| Compound | Space group | Case | Theory | Result | measured |
|---|---|---|---|---|---|
| lanthanum indium oxide | Pnma | - | dielectric-dependent hybrid r²SCAN | calculated band gap with spin-orbit coupling 5.32 eV | - |
| Pd8Au2Al | C2/m | - | DFT (r2SCAN) | calculated band gap with spin-orbit coupling 0.00 eV | - |
| Sr3Au4Bi4 | Immm | - | r²SCAN+rVV10 | calculated band gap with spin-orbit coupling 0.00 eV | - |
| Mg4AuSn | R-3m | - | DFT (r2SCAN) | calculated band gap with spin-orbit coupling 0.00 eV | - |
| Ca5AgSn4 | P4/mmm | - | DFT (r2SCAN) | calculated band gap with spin-orbit coupling 0.00 eV | - |
| AuRhTe4 | C2/m | - | hybrid DFT (HSE06) | calculated band gap with spin-orbit coupling 0.00 eV | - |
| Ce3Sn5 | Cmcm | - | DFT (r2SCAN) | calculated band gap with spin-orbit coupling 0.00 eV | - |
| Ti8PdAu3 | P4/mmm | - | DFT (r2SCAN) | calculated band gap with spin-orbit coupling 0.00 eV | - |
| HfTa4Fe5 | P4/mmm | - | DFT (r2SCAN) | calculated band gap with spin-orbit coupling 0.00 eV | - |
| KMo3Te3 | P6_3/m | - | hybrid DFT (HSE06) | calculated band gap with spin-orbit coupling 0.00 eV | - |
| Yb4Ni6Al23 | C2/m | - | DFT (r2SCAN) | calculated band gap with spin-orbit coupling 0.00 eV | - |
| Ta2NiSe6 | C2/m | - | hybrid DFT (HSE06) | calculated band gap with spin-orbit coupling 0.00 eV | - |
| PtBi2 | Pbca | - | r²SCAN+rVV10 | calculated band gap with spin-orbit coupling 0.00 eV | PtBi2 (β, Pa-3): band gap 0 eV (a metal, no gap) |
| Li3Pd2Sn | Fddd | - | DFT (r2SCAN) | calculated band gap with spin-orbit coupling 0.00 eV | - |
| Y5.333Sc0.667WO12 | R-3 | random alloy | hybrid DFT (HSE06) | calculated band gap with spin-orbit coupling 4.49 eV | - |
| Mg0.114Cd0.886Te | F-43m | chemically disordered alloy | hybrid DFT (HSE06) | calculated band gap with spin-orbit coupling 1.50 eV; calculated gap bowing 0.16 eV | - |
| Y3NiSn7 | Amm2 | - | DFT (r2SCAN) | calculated band gap with spin-orbit coupling 0.00 eV | - |
| Ti6CrIr5 | Cmmm | - | DFT (r2SCAN) | calculated band gap with spin-orbit coupling 0.00 eV | - |
| Ba2PtGe3 | Fmmm | - | DFT (r2SCAN) | calculated band gap with spin-orbit coupling 0.00 eV | - |
| Mg2Ge0.486Si0.514 | Fm-3m | chemically disordered alloy | hybrid DFT (HSE06) | calculated band gap with spin-orbit coupling 0.49 eV; calculated gap bowing 0.02 eV | - |
| MgHfPt2Bi2 | I-42d | - | hybrid DFT (HSE06) | calculated band gap with spin-orbit coupling 0.00 eV | - |
| Sr2Pt2Al3 | C2/m | - | DFT (r2SCAN) | calculated band gap with spin-orbit coupling 0.00 eV | - |
| Ca2MnPt3Si4 | P-4m2 | - | DFT (r2SCAN) | calculated band gap with spin-orbit coupling 0.00 eV | - |
| Fr2Cu2VTe4 | C222 | - | r²SCAN+rVV10 | calculated band gap with spin-orbit coupling 0.00 eV | - |
| La6AuTe5 | C2/m | - | r²SCAN+rVV10 | calculated band gap with spin-orbit coupling 0.00 eV | - |
| ordered YTe0.8Se0.2 | I4/mmm | - | r²SCAN+rVV10 | calculated band gap with spin-orbit coupling 0.00 eV | - |
| LuCuSn | P6_3mc | - | hybrid DFT (HSE06) | calculated band gap with spin-orbit coupling 0.00 eV | - |
| TaRh6Pt5 | Cmmm | - | DFT (r2SCAN) | calculated band gap with spin-orbit coupling 0.00 eV | - |
| GaS0.114Te0.886 | P6_3/mmc | chemically disordered alloy | hybrid DFT (HSE06) | calculated band gap with spin-orbit coupling 1.00 eV; calculated least direct gap 1.47 eV; calculated gap bowing -0.26 eV | - |
| InN0.067Sb0.933 | F-43m | chemically disordered alloy | hybrid DFT (HSE06) | calculated band gap with spin-orbit coupling 0.00 eV | - |
| SrCaAu2P2 | P-3m1 | - | hybrid DFT (HSE06) | calculated band gap with spin-orbit coupling 0.00 eV | - |
| GeSi7C8 | P3m1 | - | hybrid DFT (HSE06) | calculated band gap with spin-orbit coupling 3.17 eV | - |